First-principles data

When Ag15 Al16 Bi1 S8 Se24 [P1] is calculated with r²SCANh, the calculated band gap in the presence of spin-orbit coupling is 1.64 eV, the density ρ is 4.80 g/cm3 and the ΔE vs. competing phases is 34 meV/atom.

When a statistically disordered mixed crystal of In0.5La1.5O3 [Ia-3] is calculated with HSE06, the calculated band gap in the presence of spin-orbit coupling is 4.07 eV.

We ran HSE06 on LiRaPo2 [P4/nmm] and found that its calculated band gap in the presence of spin-orbit coupling is 0.00 eV.

We ran r2SCAN on NbW6Mo [Cmmm] and found that its calculated band gap in the presence of spin-orbit coupling is 0.00 eV.